Calculated properties

Formula, Symmetry, Method, Result
triclinic Rb2Cu(H2P2O7)2·2H2O, "P-1, triclinic", r2SCAN meta-GGA, elastic constant C11 63.0 GPa; elastic constant C12 9.2 GPa; elastic constant C13 3.7 GPa; elastic constant C22 46.5 GPa; elastic constant C23 9.7 GPa; elastic constant C33 38.7 GPa
tetragonal DyNi2Si2, "I4/mmm, tetragonal", r2SCAN meta-GGA, elastic constant C11 255 GPa; elastic constant C12 76.0 GPa; elastic constant C13 108 GPa; elastic constant C33 242 GPa; elastic constant C44 91.9 GPa; elastic constant C66 61.0 GPa
rhombohedral Ta4V9, "R-3m, rhombohedral", r2SCAN meta-GGA, elastic constant C11 270 GPa; elastic constant C12 167 GPa; elastic constant C13 155 GPa; elastic constant C33 268 GPa; elastic constant C44 45.2 GPa; elastic constant C14 -1.3 GPa
triclinic C28H28Br2Cd2N4O10, "P-1, triclinic", r²SCAN+rVV10, elastic constant C44 5.8 GPa; elastic constant C55 7.8 GPa; elastic constant C66 11.5 GPa; elastic constant C14 -1.6 GPa; elastic constant C15 -2.1 GPa; elastic constant C16 3.3 GPa
monoclinic TiRh4Pt4, "Cm, monoclinic", r2SCAN meta-GGA, elastic constant C46 4.4 GPa
triclinic SrTa4S8, "P-1, triclinic", r²SCAN+rVV10, elastic constant C45 0.0 GPa; elastic constant C46 -1.5 GPa; elastic constant C56 0.0 GPa
TaFeCoAl, F-43m, r2SCAN meta-GGA, elastic constant C11 335 GPa; elastic constant C12 125 GPa; elastic constant C44 141 GPa
monoclinic Li4AlSbO6, "C2, monoclinic", r2SCAN meta-GGA, elastic constant C46 -27.4 GPa